titanium dioxide (TiO2) [Pnma] by DFT-PBE -> conventional cell volume 203.7 Å³, number of atoms in the cell 12
TiPdF6 [R-3] by DFT-PBE -> conventional cell volume (hexagonal axes, 24 atoms) 364.3 Å³
CuGe4 [P3121] by DFT-r2SCAN -> conventional cell volume (15 atoms) 269.9 Å³
AlIn2ScO6 [R3] by MACE-MPA-0 (machine-learned potential) -> conventional cell volume (hexagonal axes, Z = 3) 347.9 Å³
Al2Pt3Co [Cm] by PET-OMat-S (machine-learned potential) -> conventional cell volume (Z = 2) 171.8 Å³
Na2Ca2(CO3)3 [Amm2] by r2SCAN+rVV10 -> conventional cell volume 377.9 Å³, number of formula units Z 2
PdRb2Br5 [P4/mmm] by r2SCAN+rVV10 -> conventional cell volume (Z = 2) 543.2 Å³
Al4ZnPd3Sr2 [P-4m2] by DFT-HSE06 -> conventional cell volume 203.8 Å³, number of atoms in the cell 10, volume per atom 20.38 Å³
SnIn2NiO6 [R3] by r2SCAN+U -> conventional cell volume (hexagonal axes, 30 atoms) 356.7 Å³
Ta7Ge [Fmmm] by DFT-PBEsol -> conventional cell volume (Z = 4) 556.9 Å³
CaF2 [Fm-3m] by LAK -> conventional cell volume 160.8 Å³, number of atoms in the cell 12
Ba2H3NS6 [P-62m] by DFT-PBE -> conventional cell volume 266.1 Å³, number of atoms in the cell 12
TaSi5Ge6 [P-4m2] by PET-OMAD-S (machine-learned potential) -> conventional cell volume 261.3 Å³, number of atoms in the cell 12
Zr2Si3C5 [Imm2] by DFT-PBEsol -> conventional cell volume (Z = 2) 227.7 Å³
In2Pt3 [R-3m] by DFT-r2SCAN -> conventional cell volume (hexagonal axes, 30 atoms) 567.3 Å³
Pb7TaS2 [P-3m1] by r2SCAN+rVV10 -> conventional cell volume (Z = 2) 534.6 Å³
yttrium niobate (YNbO4) [P2/c] by MACE-MPA-0 (machine-learned potential) -> conventional cell volume 152.8 Å³, number of atoms in the cell 12
WYN3 [Pna21] by r2SCANh -> conventional cell volume (20 atoms) 239.6 Å³, volume per atom 11.98 Å³
Pd9MnZr2 [P4/mmm] by DFT-r2SCAN -> conventional cell volume (Z = 1) 187.8 Å³
chalcopyrite copper aluminum ditelluride by DFT-PBEsol -> conventional cell volume (16 atoms) 429.3 Å³
Ni3Pt3Mn2 [Pmmm] by MACE-MPA-0 (machine-learned potential) -> conventional cell volume 107.7 Å³, number of atoms in the cell 8
HfFeH [Pmma] by DFT-r2SCAN -> conventional cell volume (Z = 2) 67.51 Å³, volume per atom 11.25 Å³
CoNiCuIn [Pmmm] by DFT-HSE06 -> conventional cell volume 55.27 Å³, number of formula units Z 1
ordered Sc0.5In0.5N [I-42d] by rev-vdW-DF2 -> conventional cell volume (16 atoms) 244.4 Å³, volume per atom 15.28 Å³
Al5PtCd [P4/mmm] by DFT-r2SCAN -> conventional cell volume (7 atoms) 123.5 Å³, volume per atom 17.64 Å³
LuRbI3 [P63/mmc] by r2SCAN+rVV10 -> conventional cell volume 398.6 Å³, number of formula units Z 2, volume per atom 39.86 Å³
LaMgTiN3 [Imm2] by DFT-r2SCAN -> conventional cell volume 154.1 Å³, number of atoms in the cell 12, volume per atom 12.84 Å³
wurtzite boron antimonide by PET-OMAD-S (machine-learned potential) -> conventional cell volume 71.25 Å³, number of atoms in the cell 4
NiAs-type PtSb [P63/mmc] by DFT-PBEsol -> conventional cell volume 82.38 Å³, number of atoms in the cell 4
Zr2Pt3In2 [R-3m] by DFT-r2SCAN -> conventional cell volume (hexagonal axes) 421.9 Å³, number of formula units Z 3, volume per atom 20.09 Å³
Ag2HOCl [P4mm] by r2SCAN+D3(BJ) -> conventional cell volume (Z = 1) 73.84 Å³
D022 Pt3V by DFT-r2SCAN -> conventional cell volume (8 atoms) 117.8 Å³, volume per atom 14.73 Å³